Computed values

We ran r2SCAN+U on NiCo3F8 [P1] and found that its mean combined spin moment of each Ni atom and the polarization it induces is 2 Bohr magnetons.
When trigonal O6SnV2 [P-31m, trigonal] is calculated with harmonic phonons in HSE06 (with PBEsol+U's Born charges), the HSE06 rms displacement of O along one axis at 298 K is 0.067 angstrom and the average O phonon frequency (HSE06) is 475 cm^-1.
We ran r²SCAN on the 119Sn Mössbauer spectrum of CaCoSn2 [Cmcm] and found that its δ(Sn) relative to CaSnO3 or SnO2 is 1.88 mm/s, its Sn quadrupole splitting is -1.25 mm/s, its EFG tensor eigenvalue Vzz for Sn is 14.9 ×10²¹ V/m² and its asymmetry parameter η of the Sn EFG tensor is 0.29.
When hexagonal AsHfSbZr [P-6m2, hexagonal] is calculated with r²SCAN, the shear modulus is 64.2 GPa, the E-modulus is 163 GPa, the Poisson's coefficient ν is 0.27, the mass density is 8.79 g/cm3, the bulk modulus B is 117 GPa and the universal anisotropy factor AU is 1.1.
When monoclinic KCmGeS4 [P21, monoclinic] is calculated with r2SCAN+rVV10, the calculated band gap with SOC is 2.67 eV.
When rhombohedral magnesium thioaluminate (MgAl2S4) [R-3m, rhombohedral] is calculated with r2SCAN+rVV10, the shear modulus is 24 GPa and the E-modulus is 60 GPa.
We ran r²SCAN on rhombohedral CaCuNi2 [R3m, rhombohedral] and found that its lightness in the CIE L*a*b* color space is 79, its CIE 1976 a* coordinate is 0.00, its color parameter b* is 0.00 and its CIE 1976 a,b chroma is 1.
When tetragonal Ag2MgO4 [I41/a, tetragonal] is calculated with r2SCAN + SOC, the spin-orbit-induced spin splitting in the valence band is 0.00 meV, the spin-splitting parameter α of the valence band is 0.00 eV Å, the conduction band spin-splitting energy is 0.00 meV and the conduction-band spin-splitting constant α is 0.00 eV Å.
We ran HSE06 + SOC on hole transport in monoclinic Cu3OPSe3 [Cm, monoclinic] and found that its S (600 K, doping 1e+18 cm⁻³) is 536 μV/K, its S (600 K, doping 1e+19 cm⁻³) is 340 μV/K, its S (600 K, doping 1e+20 cm⁻³) is 162 μV/K and its S (600 K, doping 1e+21 cm⁻³) is 61 μV/K.
We ran r2SCAN+rVV10 on monoclinic InRb3S3 [C2/m, monoclinic] and found that its elastic tensor component C44 is 10.9 GPa, its elastic tensor component C55 is 13.9 GPa, its elastic tensor component C66 is 4.6 GPa, its elastic tensor component C15 is -3.9 GPa, its elastic tensor component C25 is 0.8 GPa and its elastic tensor component C35 is 3.5 GPa.
When LiFe6Ge4 [R-3m] is calculated with r²SCAN, the ⟨q_Bader⟩(Li) is 0.88 e, the ⟨q_Bader⟩(Fe) is 0.19 e and the ⟨q_Bader⟩(Ge) is -0.51 e.
We ran r²SCAN on Y2Au3Al4Ge [P-4m2] and found that its EFG tensor eigenvalue Vzz for Y is 4.39 ×10²¹ V/m², its asymmetry parameter η of the Y EFG tensor is 0.55, its EFG tensor eigenvalue Vzz for Ge is -10.9 ×10²¹ V/m², its asymmetry parameter η of the Ge EFG tensor is 0.00, its Ge quadrupolar coupling magnitude is 51.8 MHz and its highest pure quadrupole resonance frequency of germanium is 8.63 MHz.
When monoclinic As2Ba(011) [Pc, monoclinic] (top layer As, then Ba, from the bulk band edges) is calculated with HSE06, the E_vac − E_CBM is 3.14 eV.
We ran PBEsol+DMFT on cubic MnRhTe [F-43m, cubic] and found that its largest lasting magnetic moment of any d shell in the paramagnetic regime is 3.892 Bohr magnetons and its largest unscreened (instantaneous) d-shell local moment is 3.992 Bohr magnetons.
We ran HSE06 on Li4FeZrO6 [C2] and found that its maximum absolute local magnetic moment on Fe (atomic-sphere integration) is 3.32 Bohr magnetons.
When orthorhombic CSiZr3 [Cmcm, orthorhombic] is calculated with r²SCAN, the Drude plasma frequency in the a direction is 5.1 eV, the ħω_p,b is 3.0 eV and the ħω_p,c is 3.0 eV.
When double perovskite AlCa2O6Ta(112) is calculated with r²SCAN, the E_surf is 1.60 J/m².
We ran r²SCAN on orthorhombic GaIn5Sn [Imma, orthorhombic] and found that its 5s-projected local density of states at the Fermi level per eV per indium atom is 0.12, its 5p-projected local density of states at the Fermi level per eV per indium atom is 0.32, its 4s-projected local density of states at the Fermi level per eV per gallium atom is 0.13, its 4p-projected local density of states at the Fermi level per eV per gallium atom is 0.31, its 5s-projected local density of states at the Fermi level per eV per tin atom is 0.080 and its 5p-projected local density of states at the Fermi level per eV per tin atom is 0.48.
We ran r2SCAN+rVV10 shifted to the HSE06 gap on monoclinic C4H10Cl4MoO2 [Cc, monoclinic] and found that its zero-frequency electronic refractive index is 1.78, its high-frequency relative permittivity is 3.18, its refractive index n (λ = 589 nm) is 1.74, its long-wavelength Δn is 0.090, its refractive-index anisotropy at 589 nm is 0.047 and its lowest photon energy with direct absorption coefficient α_dir ≥ 1 μm⁻¹ is 1.71 eV.
When triclinic AlCu4Ga3Se8 [P1, triclinic] is calculated with r²SCAN, the energy above the convex hull is 1 meV/atom, the atomization energy per atom is 3.61 eV atom⁻¹ and the mass density is 5.35 g/cm3.
We ran r²SCAN on orthorhombic La12Si5Sn [Immm, orthorhombic] and found that its max. atomic-sphere spin moment ms is 0.19 Bohr magnetons.
We ran r2SCAN+rVV10 on Ti(0001) on HfC(110) (rock salt structure) and found that its interfacial separation is 1.35 angstrom.
When tetragonal As3SeZr2 [P4mm, tetragonal] is calculated with r²SCAN, the zirconium 4d occupation number per atom is 2.9, the arsenic 4s occupation number per atom is 1.6, the mean energy of the filled arsenic 4s states measured from the Fermi level is -11.31 eV, the arsenic 4p occupation number per atom is 3.5, the mean energy of the filled arsenic 4p states measured from the Fermi level is -3.73 eV and the selenium 4p occupation number per atom is 4.5.
We ran r2SCAN+rVV10 on monoclinic C4H5CdClN2O3 [P21/c, monoclinic] and found that its conduction-band effective mass is 12.00 m0.
We ran r²SCAN on monoclinic Ge3Hf3O18Y4 [Cm, monoclinic] (remark: doubtful) and found that its hole effective mass mh* harmonically averaged over directions is 1.557 m0.
We ran r²SCAN on tetragonal Ag2Ba5In [I4/mcm, tetragonal] and found that its indium 5p occupation number per atom is 3.5 and its mean energy of the filled indium 5p states measured from the Fermi level is -0.82 eV.
When the (110) surface of Sr3Mg2 [P4/mmm] (11.8 Å film) is calculated with GGA-PBEsol, the work function Φ is 2.79 eV.
We ran r2SCAN+rVV10 on a neutral vacancy on the Te sublattice in cubic CdMn3Te4 [P-43m, cubic] and found that its vacancy-induced change in total magnetic moment is 0.00 Bohr magnetons.
We ran r²SCAN on cubic double perovskite barium yttrium tantalate(311) and found that its E_surf is 1.38 J/m².
We ran r2SCAN+rVV10 on Cs2Cu2PaSe4 [C2/m] and found that its Cu quadrupolar coupling magnitude is 7.67 MHz and its highest pure quadrupole resonance frequency of copper is 4.29 MHz.
We ran r²SCAN on the (110) surface of Zn4SeS3 [P-43m] (ending in Zn2SeS over Zn2S2, from the bulk band edges) and found that its surface ionisation energy is 6.25 eV.
When monoclinic lead iodate (Pb(IO3)2) [P21/c, monoclinic] is calculated with r²SCAN, the conduction-band effective mass is 1.40 m0.